First-principles data

Calculations on monoclinic Pb2SnSTeSe (Cm, No. 8) with GGA-PBEsol yield a cell volume V (Z = 4) of 682.2 Å³. Calculations on zincblende magnesium sulphide with GGA-PBE yield a unit cell volume (Z = 4) of 184.8 Å³. With r2SCAN meta-GGA, we obtain for orthorhombic IrPTe (Pmn21, No. 31) a unit cell volume of 115.7 Å³ and a number of atoms in the cell of 6. With r²SCAN+rVV10, we obtain for hexagonal strontium oxychloride (P63mc, No. 186) a cell volume V (22 atoms) of 552.4 Å³. With r²SCAN+U, we obtain for Ca12Co7FeO24 (P2) a volume of the unit cell of 491.9 Å³, a number of formula units Z of 1 and a volume per atom of 11.18 Å³. With r2SCAN meta-GGA, we obtain for orthorhombic intermetallic CoIrAgCu (Pmm2, No. 25) a cell volume V (Z = 1) of 55.19 Å³ and a volume per atom of 13.80 Å³. With EAM (force field), we obtain for Ta2W2Mo (I4mm) a volume of the unit cell (10 atoms) of 165.7 Å³ and a volume per atom of 16.57 Å³. With GGA-PBEsol, we obtain for rhombohedral WSiC2 (R3m, No. 160) a unit cell volume (hexagonal axes) of 138.5 Å³ and a number of atoms in the cell of 12. With r²SCAN+U+rVV10, we obtain for Ba4ZnScOsMoO12 (P63mc) a unit-cell volume (Z = 2) of 547.2 Å³. With MS1, we obtain for monoclinic K4AuCuAsP (Cm, No. 8) a unit cell volume of 453.2 Å³ and a number of atoms in the cell of 16. Calculations on tetragonal vanadium rhenium oxide (VReO6) (I4, No. 79) with r2SCAN meta-GGA yield a volume of the unit cell (Z = 2) of 204.6 Å³. Calculations on zincblende cuprous chloride with GGA-PBEsol yield a unit cell volume of 149.8 Å³ and a number of atoms in the cell of 8.